Simulation summary

compound  symmetry  case  method  remark  substitution energy [eV]
In3Ga5P2As6  Cm, no. 8  substitutional Bi on the As site (BiAs) (site 2 of 6), 1 in 18  DFT-LDA  doubtful: it includes the strain energy of another functional's geometry  1.0
Hg2Zn2S3Se  Cm, no. 8  substitutional I on the Se site (ISe), 1 in 4  r2SCAN meta-GGA  -  1.1
Cs2AgBiBr6  Fm-3m  Sb substituting for Bi, 1 in 4  LAK  doubtful: it includes the strain energy of another functional's geometry  0.6
Hf3Te2  I4/mmm  Fe substituting for Hf (13-fold site), 1 in 15  HSE06 hybrid DFT  doubtful: it includes the strain energy of another functional's geometry  1.6